{"formula": "AgAuBr2", "sg": "Pccm", "xc": "HSE06+D3", "E_f [eV per atom]": -0.21}
{"formula": "MoTaNbC3", "sg": "I4mm", "xc": "MACE-MPA-0 (machine-learned potential)", "V/N [Å³ per atom]": 11.1}
{"formula": "Lu2SnC", "sg": "P63/mmc", "case": "wavelength: 633, thickness: 10", "xc": "DFT-PBEsol", "CIELAB chroma": 10, "integrated solar absorptance A_sol of an optically flat surface [%]": 46, "visible light transmittance of a film 10 nm thick [%]": 37, "spectral width of the hyperbolic region [eV]": 0.47, "ΔR between polarizations at 633 nm [points]": 26}
{"formula": "HfZrO2(TeO3)2", "sg": "P21", "case": "(100) face", "xc": "r2SCAN+rVV10", "surface ionisation potential from a semi-local functional [eV]": 5.91, "surface electron affinity χ from a semilocal functional [eV]": 1.87}